Calculated properties

AuIBr [P-1] was studied in r2SCAN+rVV10, where its lightness (L*) equals 60, its a* value equals -7, its CIELAB b* (+ yellow, − blue) equals 15 and its chroma C* equals 17.